{"formula": "monoclinic lanthanum cobalt tin oxide (La2CoSnO6)", "sg": "P2_1/c", "case": "119Sn Mössbauer spectrum", "xc": "r²SCAN", "isomer shift at Sn nuclei (CaSnO3 or SnO2 standard) [mm/s]": 0.20, "tin quadrupole splitting Δ [mm/s]": 0.15, "principal component of the electric field gradient at the tin site [×10²¹ V/m²]": -1.65, "EFG asymmetry (Sn)": 0.71}
{"formula": "hexagonal CaPt4Al6 intermetallic", "sg": "P-6m2", "xc": "r²SCAN", "bulk elastic modulus [GPa]": 143}
{"formula": "hexagonal Zr2Zn intermetallic", "sg": "P6_3/mmc", "xc": "GGA-PBEsol", "formation energy [eV/atom]": -0.15}
{"formula": "Ta2C(0001) (P-3m1)/Cs2GeF6(111) (Fm-3m)", "xc": "r²SCAN+rVV10", "remark": "this method failed a lab check: work of separation", "work of separation [J/m^2]": 1.30}
{"formula": "orthorhombic cesium gadolinium manganese selenide (CsGdMnSe3)", "sg": "Cmcm", "case": "600 K", "xc": "r²SCAN+rVV10", "median speed of heat-carrying phonons along the highest-κ direction [km/s]": 1.2, "median lifetime of heat-carrying phonons along the direction of highest thermal conductivity [ps]": 3.9}
{"formula": "NbMnAuSnSi", "sg": "C2/m", "xc": "r²SCAN", "maximum magnetic moment on an individual atom [Bohr magnetons]": 3.68, "magnetization [T]": 0.00, "Fermi-level spin polarization magnitude [%]": 0.00, "E(lowest non-FM order) − E(FM) [meV per magnetic atom]": -24}
{"formula": "tetragonal Nb6VZn intermetallic", "sg": "I4/mmm", "xc": "r²SCAN", "computed band gap [eV]": 0.00}
{"formula": "tetragonal yttrium magnesium germanide (Y2MgGe2)", "sg": "P4/mbm", "xc": "r²SCAN", "principal component of the electric field gradient at the yttrium site [×10²¹ V/m²]": 2.73, "EFG asymmetry (Y)": 0.98, "principal component of the electric field gradient at the magnesium site [×10²¹ V/m²]": -0.42, "EFG asymmetry (Mg)": 0.00, "absolute value of the nuclear quadrupole coupling constant of magnesium [MHz]": 2.00, "highest-frequency Mg NQR line [MHz]": 0.601}
{"formula": "monoclinic C12H9GdN2O8", "sg": "Cc", "xc": "r²SCAN+rVV10", "m_h* (∥ layers) [m0]": 4.2, "density-of-states mass m_d* for holes [m0]": 6.7, "N_v at 300 K [per cm³]": 4.4e+20, "valence-band separation E_v1 − E_v2 within the VBM spin channel [eV]": 0.06, "magnitude of the VBM offset between spin channels [eV]": 0.00}
{"formula": "BaCaTaNbO6", "sg": "F-43m", "xc": "DFT-LDA", "formation energy [eV/atom]": -3.25}
{"formula": "monoclinic La2IrZn intermetallic", "sg": "P2_1/m", "case": "193Ir Mössbauer spectrum", "xc": "r²SCAN", "δ_IS (Ir, rel. to Ir metal) [mm/s]": 2.17}
{"formula": "hexagonal lanthanum nickel arsenide (LaNiAs)", "sg": "P6_3/mmc", "xc": "SevenNet-l3i5 (machine-learned potential)", "softest optical mode frequency at q = 0 (negative if unstable) [cm⁻¹]": 64.35}